When C40 VGe2 [P6422] is calculated with r2SCAN, the energy above hull is 95 meV/atom, the cohesive energy is 4.27 eV/atom, the states at Fermi level is 0.38 per eV per atom, the unenhanced Sommerfeld coefficient is 2.70 mJ/(mol K²) and the density is 7.52 g/cm³.
We ran r²SCAN+rVV10 on ordered BaPdGa0.5Al0.5 [Ibam] and found that its energy above hull is 91 meV/atom, its cohesive energy is 3.93 eV/atom, its states at Fermi level is 0.64 per eV per atom, its unenhanced Sommerfeld coefficient is 4.56 mJ/(mol K²) and its density is 6.03 g/cm³.
When PdTa3 [Pm-3n] is calculated with PBEsol+DMFT, the electronic heat capacity coefficient γ is 7.848 mJ/(mol K²).
When BeCuGaSe3 [Cm] is calculated with r2SCAN, the lowest optical phonon at the zone centre (negative if imaginary) is 69.56 cm⁻¹, the mean linear thermal expansion coefficient at 300 K is 8.560 10⁻⁶/K, the mean Grüneisen parameter at 300 K is 1.009, the heat capacity at constant pressure at 300 K is 135.96 J/(mol K) and the entropy at 298.15 K is 188.34 J/(mol K).
We ran PET-OMAD-S (machine-learned potential) on Cd2HgS3 [I-4m2] and found that its lowest optical phonon at the zone centre (negative if imaginary) is 33.19 cm⁻¹, its mean linear thermal expansion coefficient at 300 K is 3.239 10⁻⁶/K, its mean Grüneisen parameter at 300 K is 0.374, its heat capacity at constant pressure at 300 K is 139.92 J/(mol K) and its entropy at 298.15 K is 234.48 J/(mol K).
We ran PBEsol+DMFT on the (110) facet of AlAuTi [I4mm] (t_film = 6.2 Å) and found that its electronic heat capacity coefficient γ is 9.768 mJ/(mol K²).
When BeGaIr2 [Fm-3m] (element: Be) is calculated with r²SCAN, harmonic, at constant volume, the harmonic heat capacity at 298 K by r2SCAN is 90.4 J/(mol K).
When Fe4Hf5Pt [P4/mmm] is calculated with r2SCAN, the energy above hull is 87 meV/atom, the cohesive energy is 5.94 eV/atom, the states at Fermi level is 0.44 per eV per atom, the unenhanced Sommerfeld coefficient is 10.4 mJ/(mol K²), the density is 13.5 g/cm³ and the formation energy with spin-orbit coupling is -0.328 eV/atom.
When CoFePtRh [I-4m2] is calculated with r2SCAN, the energy above hull is 32 meV/atom, the cohesive energy is 5.31 eV/atom, the states at Fermi level is 0.58 per eV per atom, the unenhanced Sommerfeld coefficient is 5.44 mJ/(mol K²), the density is 12.84 g/cm³ and the formation energy with spin-orbit coupling is -0.175 eV/atom.
We ran PBEsol+DMFT on AsNi5Pb [P4/mmm] and found that its electronic heat capacity coefficient γ is 17.227 mJ/(mol K²).
When NiBi is calculated with r2SCAN, the volume change on forming from the elements is -18.8 %, the heat of formation is 4.54 kJ/mol and the energy above competing phases is 4.6 kJ/mol.
When MnRh6Ga [P4/mmm] is calculated with r2SCAN, the energy above hull is 73 meV/atom, the cohesive energy is 5.11 eV/atom, the states at Fermi level is 0.77 per eV per atom, the unenhanced Sommerfeld coefficient is 14.48 mJ/(mol K²) and the density is 11.24 g/cm³.
We ran r2SCAN on Sr2YBiO6 [P21/c] and found that its vibrational entropy (50 K) is 19 J/(mol K), its vibrational entropy (100 K) is 69 J/(mol K), its vibrational entropy (200 K) is 167 J/(mol K), its vibrational entropy (298 K) is 244 J/(mol K), its vibrational entropy (600 K) is 401 J/(mol K) and its vibrational entropy (1000 K) is 524 J/(mol K).
When BaAuGa11 [C2/m] is calculated with r2SCAN, the energy above hull is 158 meV/atom, the cohesive energy is 2.92 eV/atom, the states at Fermi level is 0.34 per eV per atom, the unenhanced Sommerfeld coefficient is 10.4 mJ/(mol K²), the density is 7.10 g/cm³ and the formation energy with spin-orbit coupling is -0.103 eV/atom.
When Co4Ni3Ru [P2/m] is calculated with PBEsol+DMFT, the electronic heat capacity coefficient γ is 112.08 mJ/(mol K²).
We ran r2SCAN on CuNb2Ni9 [P4/mmm] and found that its energy above hull is 22 meV/atom, its cohesive energy is 5.05 eV/atom, its states at Fermi level is 0.43 per eV per atom, its unenhanced Sommerfeld coefficient is 12.2 mJ/(mol K²) and its density is 9.28 g/cm³.
We ran PBEsol+DMFT on Co4ScZn [F-43m] (uniaxial [111] strain of +3%) and found that its electronic heat capacity coefficient γ is 68.46 mJ/(mol K²).
We ran PBEsol+DMFT on Pt3VZn2 [P4/mmm] and found that its electronic heat capacity coefficient γ is 9.600 mJ/(mol K²).
We ran r2SCAN on Cu2Lu2O5 [Pna2_1] and found that its isochoric heat capacity (50 K) is 36.0 J/(mol K), its isochoric heat capacity (100 K) is 82.8 J/(mol K), its isochoric heat capacity (200 K) is 148.5 J/(mol K), its isochoric heat capacity (298 K) is 181.8 J/(mol K), its isochoric heat capacity (600 K) is 211.5 J/(mol K) and its isochoric heat capacity (1000 K) is 219.6 J/(mol K).
When WC-type NTa is calculated with r²SCAN, quasi-harmonic to first order, at constant pressure, with the electrons' part, if any, the heat capacity at constant pressure at 300 K by r2SCAN is 37.4 J/(mol K). Measurements on NTa (hexagonal) find a heat capacity of 40.6 J/(mol K) (298 K).
When the (11-20) facet of GeMoO2 [R-3m] (t_film = 4.2 Å) is calculated with PBEsol+DMFT, the electronic heat capacity coefficient γ is 20.932 mJ/(mol K²).
We ran PBEsol+DMFT on the (11-20) facet of Cu2NiSr [R-3m] (t_film = 4.1 Å) and found that its electronic heat capacity coefficient γ is 8.884 mJ/(mol K²).
When MnB [I41/amd] is calculated with PBEsol+DMFT, the electronic heat capacity coefficient γ is 23.56 mJ/(mol K²). Experiment gives MnB (Pnma) a Sommerfeld coefficient of 5.48 mJ/(mol K²).
When Ba(OH)I·4H2O [P-1] is calculated with r²SCAN+rVV10, the vibrational entropy (50 K) is 40 J/(mol K), the vibrational entropy (100 K) is 98 J/(mol K), the vibrational entropy (200 K) is 195 J/(mol K), the vibrational entropy (298 K) is 272 J/(mol K), the vibrational entropy (600 K) is 443 J/(mol K) and the vibrational entropy (1000 K) is 594 J/(mol K).